Computed values

formula, symmetry, theory, result
MnGaF6, R-3, CHGNet 0.3.0 (machine-learned potential), "cell volume V (hexagonal axes, Z = 3) 304.9 Å³"
Ni2CoFe3, "P4/mmm, no. 123", MACE-MPA-0 (machine-learned potential), cell volume 68.86 Å³; number of atoms in the cell 6
TiScH4, "R-3m, no. 166", rev-vdW-DF2, "volume of the unit cell (hexagonal axes, Z = 3) 143.3 Å³"
ScSrIO6, "P-31c, no. 163", DFT (r2SCAN), conventional cell volume 260.5 Å³; number of atoms in the cell 18; volume per atom 14.47 Å³
GeO2, "Pm, no. 6", DFT (r2SCAN), volume of the conventional unit cell (Z = 9) 278.6 Å³; volume per atom 10.32 Å³
A15 AlNb3, -, DFT (LDA), unit cell volume 133.1 Å³; number of atoms in the cell 8
ordered Hf0.5Zr0.5Si0.5Ge0.5, "Pm, no. 6", rev-vdW-DF2, volume of the unit cell 144.1 Å³; number of atoms in the cell 8; volume per atom 18.02 Å³
NbHf2Te2, "I4/mmm, no. 139", r²SCAN+D3(BJ), conventional cell volume 237.6 Å³; number of atoms in the cell 10; volume per atom 23.76 Å³
SiO2, "P6322, no. 182", DFT (r2SCAN), cell volume V (Z = 4) 189.2 Å³
Zn4HgCdO6, "P3m1, no. 156", B3LYP, unit-cell volume 168.1 Å³; number of atoms in the cell 12
Mo5W2Ta, "I4/mmm, no. 139", PET-OMAD-S (machine-learned potential), volume of the unit cell 250.6 Å³; number of atoms in the cell 16
Ag2SbOF5, "Imm2, no. 44", SevenNet-l3i5 (machine-learned potential), unit cell volume 358.1 Å³; number of atoms in the cell 18
GaV4ZnC2, "P-6m2, no. 187", hybrid DFT (HSE06), unit cell volume 93.41 Å³; number of formula units Z 1; volume per atom 11.68 Å³
Co4CuSe8, F-43m, DFT (r2SCAN), unit cell volume (52 atoms) 963.5 Å³
V8Ni, I4/mmm, MACE-MPA-0 (machine-learned potential), conventional cell volume (Z = 2) 235.4 Å³; volume per atom 13.08 Å³
CaGeN, P4/nmm, SCAN, unit cell volume (6 atoms) 95.27 Å³
ScK2F5, "P4/mmm, no. 123", r²SCAN+D3(BJ)-ATM, cell volume V 145.9 Å³; number of formula units Z 1; volume per atom 18.24 Å³
HgLi2Br4, "I-4, no. 82", hybrid DFT (HSE06), cell volume V (Z = 2) 421.8 Å³
fluorite-type TiH2, -, MS2, volume of the unit cell 85.26 Å³; number of formula units Z 4
Au2MgF12, "P-4m2, no. 115", r²SCAN+D3(BJ), volume of the unit cell 225.3 Å³; number of atoms in the cell 15
PtFeAs, "P-62m, no. 189", DFT-PBE, cell volume V 134.6 Å³; number of atoms in the cell 9; volume per atom 14.95 Å³
CuCs2Sb, "Cmcm, no. 63", HSEsol, unit cell volume 636.8 Å³; number of atoms in the cell 16; volume per atom 39.80 Å³
calcite-type AlBO3, -, DFT (LDA), "unit cell volume (hexagonal axes, 30 atoms) 232.3 Å³; volume per atom 7.742 Å³"
TlLi2AsCl6, "R-3, no. 148", DFT-PBEsol, "unit cell volume (hexagonal axes, Z = 3) 775.6 Å³"
Ni5Ag2, C2/m, DFT-PBE, unit cell volume 180.3 Å³; number of formula units Z 2; volume per atom 12.88 Å³
Rh2TiGa, C2/m, DFT-PBEsol, cell volume 222.1 Å³; number of formula units Z 4; volume per atom 13.88 Å³
ZnCu4Ni4, "I4/mmm, no. 139", DFT (r2SCAN), cell volume V 199.4 Å³; number of formula units Z 2; volume per atom 11.08 Å³
TiCoAgCu, P4mm, DFT (r2SCAN), cell volume (Z = 1) 55.11 Å³
SnAu3CuSc, "R3m, no. 160", PET-MAD-S 1.6 (machine-learned potential), volume of the unit cell (hexagonal axes) 331.2 Å³; number of atoms in the cell 18; volume per atom 18.40 Å³
MnP-type PtSi, -, DFT-PBEsol, volume of the unit cell (8 atoms) 119.1 Å³
Co6AgCu, C2/m, SevenNet-0 (machine-learned potential), cell volume V 190.3 Å³; number of formula units Z 2
Ag2PdY3, "P4/mmm, no. 123", DFT (r2SCAN), unit cell volume (6 atoms) 138.0 Å³